DFT results

Calculations on Sn₂TeS₆ (P-31m, no. 162) with r2SCAN+rVV10 yield an electron effective mass for density of states calculations of 1.7 m_0, a conduction-band effective DOS at room temperature of 5.4e+19 cm⁻³, a CB1–CB2 separation of 0.00 eV, a mh* of 1.2 m_0, a mh* (DOS) of 1.6 m_0 and a hole effective density of states (Nv) at room temperature of 5.2e+19 cm⁻³.
With r2SCAN meta-GGA, we obtain for Pd9Au2In (P4/mmm) a Pd 4d electron count per atom (filled states) of 9.3, a mean energy of the filled palladium 4d states measured from the Fermi level of -2.34 eV, an Au 5d electron count per atom (filled states) of 9.7, a mean energy of the filled gold 5d states measured from the Fermi level of -4.02 eV, an In 5s electron count per atom (filled states) of 1.1 and a mean energy of the filled indium 5s states measured from the Fermi level of -6.31 eV.